Simulation summary

La-site Co in non-crystalline La2O3 (mean across sites) was studied in DFT-HSE06 (remark: this method missed its lab check; a learned potential made the glass), where its vertical trap level above the valence band edge for q = -1 → -2 equals 4.58 eV, its vertical defect level below E_c, charge state -1 to -2 equals 0.18 eV, its vertical trap level above the valence band edge for q = -2 → -1 equals 2.23 eV and its vertical defect level below E_c, charge state -2 to -1 equals 2.53 eV.